At the r2SCAN+rVV10 level, orthorhombic Y<sub>4</sub>CTe<sub>3</sub> in Cmmm, orthorhombic shows a volume-normalised absorption cross-section of a small spherical particle in water over 400–700 nm of 12 μm²/μm³ and a volume-normalised absorption cross-section of a small spherical particle in water over 700–1350 nm of 8.3 μm²/μm³.
According to r2SCAN+rVV10, monoclinic C<sub>14</sub>H<sub>12</sub>CuN<sub>6</sub>NiO<sub>2</sub> in C2/c, monoclinic has an elastic stiffness C44 of 21.6 GPa, an elastic stiffness C55 of 22.7 GPa, an elastic stiffness C66 of 26.4 GPa, an elastic stiffness C15 of 20.3 GPa, an elastic stiffness C25 of 25.0 GPa and an elastic stiffness C35 of 19.6 GPa.
According to r2SCAN+rVV10, NiPtBi in P-3m1 has a Re(ε) at 633 nm of -4.4 and an imaginary relative permittivity (2nk) at 633 nm of 21.
According to r2SCAN, monoclinic yttrium hydroxysulfate in P2<sub>1</sub>/c, monoclinic has an elastic stiffness C44 of 40.0 GPa, an elastic stiffness C55 of 35.6 GPa, an elastic stiffness C66 of 50.3 GPa, an elastic stiffness C15 of -4.2 GPa, an elastic stiffness C25 of 3.3 GPa and an elastic stiffness C35 of 1.2 GPa.
According to r2SCAN, IrCoSi in P4/nmm (remark: without LO-TO splitting) has a highest optical phonon frequency at Γ of 463 cm-1.
According to r2SCAN+rVV10 shifted to the HSE06 gap, FrLiCu2Cl4 in I222 has a RI (long-wavelength limit) of 1.71, an electronic dielectric constant of 2.92, a refractive index at 589 nm of 1.74, a birefringence in the long-wavelength limit of 0.020, a birefringence at 589 nm of 0.029 and an Abbe coefficient of 33.
At the r2SCAN+rVV10 shifted to the HSE06 gap level, monoclinic C<sub>4</sub>H<sub>4</sub>N<sub>2</sub> in P2<sub>1</sub>/c, monoclinic shows a direct-transition absorption onset at α = 1 × 10⁴ cm⁻¹ of 4.39 eV, a calculated optical absorption onset relative to E<sub>g</sub> of 0.38 eV, a direct-transition absorption onset at α = 10 × 10⁴ cm⁻¹ of 5.75 eV, an α at 589 nm (direct transitions only) of 0.00 per μm and an ideal PCE at 0.5 μm absorber thickness (direct transitions only) of 0.0 %.
At the r2SCAN level, Cd2BeO3 in Cmc21 (at 300 K) shows a third-order anharmonic force in classically sampled thermal configurations as a percent of the harmonic force of 19, a percentage share of four-phonon interactions in the scattering of heat-conducting phonons of 13 and a percent of lattice heat conduction due to interband phonon tunneling of 5.
At the r2SCAN level, the hexagonal BaLi<sub>4</sub> (10-10) surface in P6<sub>3</sub>/mmc, hexagonal (top layer a half layer of Li, then Li, 4 Li, 2 Li, Ba, 2 Li, Ba, 2 Li, 4 Li, Li, 4 Li and 2 Ba and, on the other side, top layer a half layer of Li, then 2 Ba, 2 Ba, 4 Li and Li) shows an average surface energy of the two slab faces of 0.44 J m⁻² and an average isotropic surface stress (positive = tensile) of 0.1 N/m.
According to r2SCAN+rVV10, trigonal Sn<sub>2</sub>BaTe<sub>3</sub> in P-3m1, trigonal has a hull distance of 62 meV atom⁻¹, a cohesion energy of 3.61 eV atom⁻¹, a density ρ of 5.89 g cm⁻³ and a ΔE<sub>f</sub> with SOC of -0.820 eV atom⁻¹.
At the r2SCAN level, monoclinic Pd<sub>4</sub>TiZrHfAs<sub>4</sub> in Pm, monoclinic shows a shortest Pd–As distance of 2.48 angstrom, a shortest Ti–As distance of 2.53 angstrom, a shortest Zr–As distance of 2.74 angstrom and a shortest Hf–As distance of 2.76 angstrom.
According to r2SCAN+rVV10, Ag2Bi2Al2S3Cl8 in P-62c has a hull distance of 6 meV atom⁻¹, a cohesion energy of 3.46 eV atom⁻¹, a density ρ of 3.91 g cm⁻³ and a ΔE<sub>f</sub> with SOC of -1.155 eV atom⁻¹.
At the r2SCAN level, Zr5Rh2 in C2/c shows an atomic volume of 21.3 Å³ per atom.
At the HSEsol level, Cd4SnS5 in I4/mmm (on the lattice of Pb4SnS5) shows a density of electronic states g(E) within roughly 0.2 eV on either side of the Fermi level of 0.059 states/eV per atom.
According to r2SCAN, tetragonal ZnTi<sub>2</sub>ScN in P4/mmm, tetragonal has a mean-field estimate of the ordering temperature of 71 K.
According to PET-MAD-S 1.6 (machine-learned potential), monoclinic AgCu<sub>2</sub>Au<sub>3</sub> in C2/m, monoclinic has a Debye temperature Θ<sub>D</sub> from the average sound velocity of 190.1 K.
At the r2SCAN+rVV10 level, cubic In<sub>2</sub>HgO<sub>4</sub> in Fd-3m, cubic shows a modulus of rigidity of 39 GPa and an elastic modulus (E) of 108 GPa.
At the r2SCAN+U level, monoclinic MnLi<sub>4</sub>GeO<sub>6</sub> in C2, monoclinic shows an average Bader volume of Li of 2.8 Å³, an average Bader volume of Mn of 6.5 Å³, an average Bader volume of Ge of 6.0 Å³ and an average Bader volume of O of 12.7 Å³.
According to r2SCAN, monoclinic AuRuY<sub>4</sub> in C2/c, monoclinic has a volume-normalised absorption cross-section of a small spherical particle in water over 400–700 nm of 19 μm²/μm³ and a volume-normalised absorption cross-section of a small spherical particle in water over 700–1350 nm of 6.5 μm²/μm³.
According to r2SCAN + spin-orbit coupling, monoclinic Ti<sub>4</sub>Ag<sub>2</sub>O<sub>9</sub> in C2/m, monoclinic has an intrinsic Seebeck coefficient along the direction of highest electrical conductivity at 900 K of 113 μV K⁻¹, an intrinsic thermopower along the second most conductive direction at 900 K of 685 μV K⁻¹ and a 900 K undoped thermopower along the axis of third-highest σ of -1367 μV K⁻¹.
According to PBEsol+D3(BJ), orthorhombic AlGa<sub>4</sub>P<sub>4</sub>Sb in Imm2, orthorhombic (remark: doubtful: it includes the strain energy of another functional's geometry) has a formation energy per atom of -0.28 eV atom⁻¹.
According to r2SCAN with HSE06 band edges, Si<sub>B</sub> in orthorhombic CaGaO<sub>4</sub>B in Ccc2, orthorhombic has a zero-phonon line (ZPL) for hole capture at q = 0 of 4.72 eV, an E<sub>rel</sub> (h⁺ capture at q = 0) of 2.18 eV, an average phonon energy for hole capture in charge state 0 of 59 meV, a Huang–Rhys factor (lower bound) for hole capture in the 0 charge state of 37.2, a classical nonradiative hole-trapping barrier (defect charge 0 before capture) of 0.74 eV and a peak emission energy E<sub>em</sub> for hole capture at charge 0 (if radiative) of 2.54 eV.
At the r2SCAN level, orthorhombic Ir<sub>2</sub>CoCa<sub>2</sub> in Immm, orthorhombic shows an elastic stiffness C44 of 29.0 GPa, an elastic stiffness C55 of 29.3 GPa and an elastic stiffness C66 of 61.6 GPa.
At the r2SCAN level, rhombohedral Y<sub>3</sub>O<sub>3</sub>Te in R-3, rhombohedral shows an average Bader volume of Y of 16.5 Å³, an average Bader volume of O of 15.3 Å³ and an average Bader volume of Te of 39.6 Å³.
According to r2SCAN, orthorhombic hafnium(IV) nitride in Pnma, orthorhombic has a formation energy per atom of -1.87 eV atom⁻¹.
At the r2SCAN level, cubic sodium thiophosphate in I-43m, cubic shows an elastic stiffness C11 of 51.3 GPa, an elastic stiffness C12 of 14.5 GPa and an elastic stiffness C44 of 1.3 GPa.
At the r2SCAN level, tetragonal AuCuSc<sub>2</sub>C in P4/mmm, tetragonal shows an interband contribution to ε<sub>2</sub> at 0.5 eV of 27, an interband contribution to ε<sub>2</sub> at 0.75 eV of 15, an interband contribution to ε<sub>2</sub> at 1 eV of 12, an interband contribution to ε<sub>2</sub> at 1.25 eV of 13, an interband contribution to ε<sub>2</sub> at 1.5 eV of 13 and an interband contribution to ε<sub>2</sub> at 2 eV of 14.
According to r2SCAN, orthorhombic RhPtCuS<sub>4</sub> in Imma, orthorhombic has a mean vibrational wavenumber of the Cu sublattice of 125 cm-1, a mean vibrational wavenumber of the Pt sublattice of 153 cm-1, a mean vibrational wavenumber of the Rh sublattice of 204 cm-1 and a mean vibrational wavenumber of the S sublattice of 311 cm-1.
According to r2SCAN with HSE06's shift, non-crystalline aluminum hafnium oxynitride (Al<sub>0.82</sub>Hf<sub>0.18</sub>O<sub>0.862</sub>N<sub>0.485</sub>) (remark: a learned potential made the glass) has a calculated Tauc gap of 4.497 eV and a refractive index at 633 nm of 1.950.
At the r2SCAN level, tetragonal PbHg<sub>4</sub>Li<sub>5</sub> in P4/mmm, tetragonal shows a lead electric field gradient (V<sub>zz</sub>) of -11.5 ×10²¹ V/m² and an EFG asymmetry parameter η at the Pb site of 0.00.
According to r2SCAN+rVV10, monolayer InSe on Cu(100) has an unrelaxed interfacial cleavage energy of 0.861 J m⁻², an interlayer distance of 2.28 angstrom and a contact work function of 4.63 eV.
At the HSE06 level, rhombohedral SrSb<sub>2</sub>Te<sub>4</sub> in R-3m, rhombohedral shows a calculated lowest direct bandgap of 0.79 eV.